Calculated properties

evGW0@r2SCAN gives Li3PS3 in R3m a calculated min. direct gap of 4.668 eV.
DFT-r2SCAN predicts that orthorhombic scandium gallium oxide (Sc5Ga2O2) in Imma, orthorhombic has a bulk elastic modulus of 95 GPa.
r2SCAN+rVV10 gives Cs3Ce2AcTe6 in C2/m an E_hull of 2 meV per atom, an atomisation energy per atom of 4.20 eV per atom, a theoretical density of 5.35 g/cm^3 and a formation energy per atom including spin-orbit coupling of -1.703 eV per atom.
DFT-r2SCAN gives orthorhombic Ca-La-Rh-In compound CaLaRh2In4 in Amm2, orthorhombic a G-modulus of 29.3 GPa, an elastic modulus (E) of 78.1 GPa, a Poisson's ratio of 0.33, a theoretical density of 7.72 g/cm^3, a bulk modulus B of 77.4 GPa and an elastic anisotropy (universal index) of 1.6.
DFT-r2SCAN predicts that tetragonal Ca-Y-Zn compound Ca2YZn2 in P4/mbm, tetragonal has a lightness (L*) of 83, a color coordinate a* of 4, a b* coordinate in CIELAB colour space of -3 and a C*ab of 5.
r2SCAN with spin–orbit coupling predicts that Mn2Pt8P in P4/mmm has an orbital magnetic moment of phosphorus with spins along c of -0.003 Bohr magnetons.
DFT-r2SCAN gives hexagonal Sr-Ni-Ga compound SrNi3Ga2 in P6/mmm, hexagonal a G-modulus of 59.3 GPa, an elastic modulus (E) of 151 GPa, a Poisson's ratio of 0.27, a theoretical density of 7.14 g/cm^3, a bulk modulus B of 109 GPa and an elastic anisotropy (universal index) of 0.10.
TM predicts that a neutral selenium-site vacancy (VSe) in tetragonal scandium selenide (Sc5Se4) in I4/m, tetragonal (Sc-rich limit, 27-atom supercell) (remark: doubtful: it includes the strain energy of another functional's geometry) has an E_f of 1.55 eV.
r2SCAN+D3(BJ)-ATM gives orthorhombic Al4InP3Se3 in Pmm2, orthorhombic (constrained to the Al4GaP3Se3 lattice) (remark: without LO-TO splitting) a highest Γ-point phonon frequency of 485 1/cm.
r2SCAN with HSE06 band edges gives Bi vacancy in Bi2SiO5 in Cmc21 (in the growth that favours it most) (remark: further charges may be stable) a formation energy at the VBM for charge state -3 of 8.32 eV.
DFT-r2SCAN predicts that orthorhombic Sc-Zr-Zn compound Sc2ZrZn5 in Amm2, orthorhombic has a hyperbolic window width of 0.00 eV and a mean imaginary dielectric constant ε₂ due to interband transitions at wavelengths of 800 to 2500 nm of 36.
r2SCAN shifted to the HSE06 gap predicts that monoclinic barium ruthenium oxide (Ba3RuO6) in P2_1/c, monoclinic has a n (λ = 589 nm, E at 6° to c) of 1.75, a nb(589 nm) of 2.30 and a refractive index (589 nm, nearly ⊥ bc plane) of 3.36.
r2SCAN+rVV10 predicts that orthorhombic barium silver nitride (Ba2AgN) in Cmcm, orthorhombic has a Ba 5d partial density of states at the Fermi level per eV per Ba atom of 0.051, an Ag 4d partial density of states at the Fermi level per eV per Ag atom of 0.002 and a N 2p partial density of states at the Fermi level per eV per N atom of 0.038.
r2SCAN+U predicts that a (010)-oriented surface of double perovskite Ca2CoWO6 (outermost layer O, subsurface O, from the bulk band edges) has a surface ionization potential of 6.34 eV.
DFT-r2SCAN predicts that monoclinic TlMn(SeO4)2 in C2/m, monoclinic has a conduction-band effective mass along b of 0.89 m₀.
DFT-r2SCAN gives tetragonal lutetium iridium germanide (Lu5Ir4Ge10) in P4/mbm, tetragonal a density of states at the Fermi energy of 0.33 per eV per atom.
DFT-HSE06 predicts that orthorhombic Li6NBr3 in Ibca, orthorhombic has a calculated band gap of 3.49 eV.
PET-MAD-S 1.6 (machine-learned potential) predicts that monoclinic La-Ir-Pd compound La2IrPd in P2_1/m, monoclinic has a G_Hill of 18.08 GPa, a polycrystalline Young's modulus (Hill) of 50.18 GPa, a Poisson's ratio (Hill) of 0.388, a speed of sound (longitudinal, polycrystalline) of 3.150 km/s, a S-wave velocity of the polycrystalline material of 1.349 km/s and a Debye temperature ΘD from the average sound velocity of 157.2 K.
r2SCAN+rVV10 gives a-(SiO2)0.61(Al2O3)0.22(TiO2)0.171 (remark: a learned potential made the glass) a mass per unit volume of 2.71 g/cm^3.
DFT-HSE06 predicts that trigonal beryllium cadmium sulfide (BeCd5S6) in P3m1, trigonal has a calculated min. direct gap of 2.342 eV and a hole eff. mass (directional harmonic avg.) of 0.510 m₀.
DFT-HSE06 gives orthorhombic CaPbO3 (calcium metaplumbate) in Pnma, orthorhombic a calculated minimum direct band gap of 1.71 eV and a calculated electronic band gap Eg with SOC included of 1.70 eV.
revPBE0 predicts that KBa2SbO5 in Immm has a calculated min. direct gap of 5.049 eV.
r2SCAN+rVV10 predicts that Cd(0001) on SnO2(110) (rutile structure) (remark: this method failed a lab check: a work of adhesion's change between two substrates) has a separation work of 1.08 J/m^2, a W_adh (upper limit 2 × metal surface energy) of 0.919 J/m^2 and a Young–Dupré contact angle of 0 degrees.
DFT-HSE06 gives Zn vacancy in MgZnSe2 in R3m (remark: further charges may be stable) a (2+/0) thermodynamic transition level above the valence band edge of 0.68 eV, a (2+/0) thermodynamic transition level below the conduction band edge of 2.09 eV, a (0/−) thermodynamic transition level above the valence band edge of 1.04 eV, a (0/−) thermodynamic transition level below the conduction band edge of 1.73 eV, a (−/2−) thermodynamic transition level above the valence band edge of 1.13 eV and a (−/2−) thermodynamic transition level below the conduction band edge of 1.63 eV.